Computed values

formula & symmetry & method & remark & magnetic moment [μB/formula unit] \\
\hline
Li2MgCd4SiTe8 & I-4m2 & r2SCAN+rVV10 & - & 0.00 \\
YRb2CsF6 & P-31c, no. 163 & r²SCAN & - & 0.00 \\
Bi3Y12PO28 & C2/m, no. 12 & r2SCANh & - & 0.00 \\
Ba2SrV2O8 & P21/m & r²SCAN & - & 0.00 \\
Al3PtLa & I4mm, no. 107 & r²SCAN & - & 0.00 \\
Co3Zn10 & Fmm2 & r²SCAN & - & 4.17 \\
K2CuC2O6 & Fdd2, no. 43 & r²SCAN & - & 1.00 \\
Sb2B3N3TeI & P321, no. 150 & r2SCAN+rVV10 & - & 0.00 \\
YMo2N5 & P4/mmm & r²SCAN & - & 0.00 \\
TaFeNi2 & P4/mmm & r2SCAN+SOC & - & 0.92 \\
BiRuF7 & P21 & r2SCAN+rVV10 & the magnetic order is undecided & 0.00 \\
PtNiFe2 & P4/mmm, no. 123 & r2SCAN+SOC & - & 6.94 \\
orthorhombic PuBaO3 & - & r²SCAN & the magnetic order is undecided & 4.0 \\
FeZnKF6 & Imma, no. 74 & r2SCAN+U & - & 0.00 \\
LaCaSiI3 & P3m1, no. 156 & r²SCAN & - & 0.00 \\
FePb31Se32 & Pm-3m, no. 221 & r2SCAN+rVV10 & - & 0.00 \\